Simulation summary

Calculations on Cu2CrO4 in Fd-3m, #227 with r²SCAN+U yield a magnetic moment per atom of 0.00 Bohr magnetons per atom.

Calculations on ZrTaCo3Ni in R3m, #160 with GGA-PBEsol (remark: doubtful) yield a magnetic moment per atom of 0.05 Bohr magnetons per atom.

With r2SCAN meta-GGA, we obtain for Sc2FeRu2Rh3B2 in Pbam, #55 a magnetic moment per atom of 0.00 Bohr magnetons per atom. When Sc2FeRu2Rh3B2 (phase not stated) is measured, the saturation moment per atom is 0.3 μB (4 K, at 2 T).

Calculations on V6O7F5 in C2 with r²SCAN+U yield a magnetic moment per atom of 0.61 Bohr magnetons per atom.

With r²SCAN+U, we obtain for Li5NiSi2O8 in C2, #5 a magnetic moment per atom of 0.19 Bohr magnetons per atom.

With r2SCAN meta-GGA, we obtain for La2AgIn3 in Pmm2, #25 a magnetic moment per atom of 0.07 Bohr magnetons per atom.

With r²SCAN+U, we obtain for Sr3LaMn4O10 in Pm, #6 a magnetic moment per atom of 0.01 Bohr magnetons per atom.

Calculations on La2CuSbSe5 in Ima2, #46 with r²SCAN+rVV10 yield a magnetic moment per atom of 0.00 Bohr magnetons per atom.